Simulation summary

hybrid DFT (HSE06) predicts that the H_i–H_i complex in θ-Al2O3 has a metastable transition level above valence band (-1/-2) of 3.59 eV and a metastable transition level below conduction band (-1/-2) of 2.98 eV.